First-principles data

formula	symmetry	theory	result
hexagonal Li-Au compound LiAu3	P6_3/mmc	DFT-r2SCAN	unit-cell volume 131.0 Å³; number of formula units Z 2
monoclinic cadmium gold phosphide CdAuP3	C2/m	DFT-PBEsol	volume of the unit cell 396.0 Å³; number of formula units Z 4
tetragonal neodymium cobalt phosphide NdCo2P2	I4/mmm	SevenNet-0 (machine-learned potential)	unit cell volume 148.4 Å³; number of formula units Z 2
GeSb2SeTe3	R3m	rev-vdW-DF2	unit cell volume (hexagonal axes) 624.7 Å³; number of atoms in the cell 21
chalcopyrite CdSiP2	-	DFT-HSE06	cell volume (16 atoms) 339.9 Å³
orthorhombic GeS	Pnma	r²SCAN+rVV10	unit cell volume 168.6 Å³; number of atoms in the cell 8; volume per atom 21.08 Å³
orthorhombic manganese vanadium oxide Mn2V2O7	Fdd2	DFT-r2SCAN	conventional cell volume 1165 Å³; number of atoms in the cell 88
BaCa3BiTe2Br	Immm	DFT-r2SCAN	unit cell volume (16 atoms) 570.2 Å³
monoclinic copper palladium selenide CuPdSe2	C2/m	r²SCAN+rVV10	cell volume V (Z = 4) 311.5 Å³; volume per atom 19.47 Å³
PbTiTeO6	P312	DFT-r2SCAN	unit cell volume (Z = 1) 126.6 Å³
rhombohedral thallium lead selenide Tl2Pb3Se4	R-3m	DFT-r2SCAN	conventional cell volume (hexagonal axes, Z = 3) 837.3 Å³; volume per atom 31.01 Å³
orthorhombic C6H8MnN10O2	Aea2	r²SCAN+rVV10	unit cell volume 1014 Å³; number of formula units Z 4
tetragonal magnesium iron telluride Mg3FeTe4	P-4m2	PET-OMat-S (machine-learned potential)	volume of the unit cell (Z = 1) 264.9 Å³
trigonal ordered CdS0.5Se0.5	P3m1	DFT-PBE	conventional cell volume (4 atoms) 111.7 Å³
cubic lead aluminum bismuth oxide Pb2AlBiO6	Fm-3m	MACE-MPA-0 (machine-learned potential)	unit cell volume 537.7 Å³; number of formula units Z 4
Cd3ZnAl8Te16	P-4	r²SCAN+rVV10	unit-cell volume 891.0 Å³; number of formula units Z 1; volume per atom 31.82 Å³
orthorhombic magnesium cadmium zinc telluride Mg2CdZnTe4	Pmm2	PET-MAD-S 1.6 (machine-learned potential)	unit cell volume 261.2 Å³; number of formula units Z 1; volume per atom 32.64 Å³
orthorhombic Mg-Sc-Zn compound MgScZn4	Pmmm	DFT-r2SCAN	cell volume 100.9 Å³; number of formula units Z 1
Rb2LaInBr6	P21/c	r²SCAN+rVV10	volume of the unit cell 760.6 Å³; number of atoms in the cell 20
tetragonal scandium silver arsenide ScAg5As	P4/mmm	MACE-MPA-0 (machine-learned potential)	unit cell volume 138.5 Å³; number of formula units Z 1
orthorhombic niobium molybdenum cobalt silicide NbMoCo2Si2	Pmn2_1	DFT-r2SCAN	unit cell volume (12 atoms) 153.2 Å³
Ga3As2Sb	I-4m2	PET-MAD-S 1.6 (machine-learned potential)	unit cell volume (12 atoms) 297.2 Å³
γ-Ge3N4	Fd-3m	DFT-PBEsol	conventional cell volume (Z = 8) 557.9 Å³
monoclinic Cd3Zn3S2Te2Se2	Pm	DFT-r2SCAN	volume of the unit cell (12 atoms) 317.0 Å³
tetragonal nickel aluminum silicide Ni4Al3Si	P4/mmm	DFT-r2SCAN	unit cell volume 92.00 Å³; number of formula units Z 1; volume per atom 11.50 Å³
Zn2SSe	P3m1	Stillinger-Weber (force field)	cell volume 85.73 Å³; number of atoms in the cell 4; volume per atom 21.43 Å³
CsAg3Se2	C2/m	DFT-r2SCAN	unit cell volume 634.6 Å³; number of atoms in the cell 24
Na2TiO3	C2/c	r²SCAN+D3(BJ)	unit cell volume 312.5 Å³; number of atoms in the cell 24
NbMoO5Cl	P21	r²SCAN+rVV10	volume of the unit cell 258.2 Å³; number of formula units Z 2
orthorhombic LaCe3Co2Ni2N2	Fmmm	DFT-PBEsol	unit cell volume 685.6 Å³; number of atoms in the cell 40
H3PO4	P21/c	BEEF-vdW	unit-cell volume 351.4 Å³; number of atoms in the cell 32; volume per atom 10.98 Å³
hexagonal tungsten niobium sulfide WNbS4	P-6m2	GFN1-xTB (tight binding)	unit cell volume (Z = 1) 100.7 Å³